Computed values

formula & symmetry & system & theory & result \\
\hline
ordered SrAuSb$_{0.5}$P$_{0.5}$ & P$\bar{6}$m2, #187 & - & HSE06 & calculated fundamental gap including spin–orbit effects 0.00 eV \\
Ca$_2$O$_4$Ru & I4/mmm, #139 & 99Ru Mössbauer spectrum & r2SCAN & Ru IS vs. Ru metal -0.22 mm/s; Ru quadrupole coupling constant -0.12 mm/s; ruthenium electric field gradient (V$_{zz}$) -1.58 ×10²¹ V/m²; EFG asymmetry parameter η at the Ru site 0.00 \\